Simulation summary

N5 Ta1 Y4 (I4) was studied in r2SCAN, intrinsic part, bands filled at 300 K, where its SHC for spin along the spin-current direction (r2SCAN) equals 101 ħ/e S/cm and its spin-Hall conductivity (SHC) at the r²SCAN level equals 33 ħ/e S/cm.